Calculated properties

Q: What does r2SCAN + SOC give for electrons in rhombohedral BiMg2ScO6 (R3, no. 146)?
A: The highest power factor normalised by the relaxation time at 300 K is 2.9 ×10¹⁰ W/(m K² s), the highest power factor normalised by the relaxation time at 600 K is 7.9 ×10¹⁰ W/(m K² s) and the highest power factor normalised by the relaxation time at 900 K is 13 ×10¹⁰ W/(m K² s).